Simulation summary

| crystal | symmetry | system | functional | remark | result |
|---|---|---|---|---|---|
| Li3O4Sb | P2/c | oxygen vacancy, Wyckoff position 4g (0.26, 0.14, 0.02), chemical potential limit giving the lowest defect formation energy | r²SCAN with HSE06 band edges | further charges may be stable | ΔEf(q = +2) with the Fermi energy at the VBM -3.78 eV; ΔEf(q = +1) with the Fermi energy at the VBM -1.48 eV; ΔEf(q = 0) with the Fermi energy at the VBM 0.94 eV |
| double perovskite Ba2InO6Sb | - | interstitial hydrogen, at the defect's most favorable μ limit | r²SCAN with HSE06 band edges | - | ΔEf(q = +1) with the Fermi energy at the VBM -1.31 eV |
| Ca5S6Sr | C2/m | calcium-site cobalt, 4h site at (0, 0.17, 0.5), under the most favorable growth conditions for the defect | r²SCAN with HSE06 band edges | - | ΔEf(q = +2) with the Fermi energy at the VBM 0.86 eV; ΔEf(q = +1) with the Fermi energy at the VBM 0.99 eV; ΔEf(q = 0) with the Fermi energy at the VBM 1.35 eV; ΔEf(q = -1) with the Fermi energy at the VBM 3.49 eV |
| InGa2Sb3 | Cc | interstitial Ga, in the growth that favours it most | r²SCAN+rVV10 with HSE06 band edges | further charges may be stable | ΔEf(q = +1) with the Fermi energy at the VBM 1.30 eV; ΔEf(q = 0) with the Fermi energy at the VBM 1.94 eV |
| BaPdS2 | Cmcm | barium-site potassium, at the defect's most favorable μ limit | r²SCAN+rVV10 with HSE06 band edges | - | ΔEf(q = 0) with the Fermi energy at the VBM 0.93 eV; ΔEf(q = -1) with the Fermi energy at the VBM 0.97 eV |
| spinel In2O4Zn | Fd-3m | oxygen-site fluorine, at the defect's most favorable μ limit | r²SCAN with HSE06 band edges | - | ΔEf(q = +1) with the Fermi energy at the VBM -2.78 eV; ΔEf(q = 0) with the Fermi energy at the VBM 0.14 eV |
| Sr6SeS5 | C2/m | S on Se's site, in the growth that favours it most | r²SCAN+rVV10 with HSE06 band edges | - | ΔEf(q = 0) with the Fermi energy at the VBM -0.03 eV |
| MgO3Sn | R3c | magnesium-site lithium, at the defect's most favorable μ limit | r²SCAN with HSE06 band edges | further charges may be stable | ΔEf(q = +1) with the Fermi energy at the VBM 2.73 eV; ΔEf(q = 0) with the Fermi energy at the VBM 1.91 eV; ΔEf(q = -1) with the Fermi energy at the VBM 3.33 eV |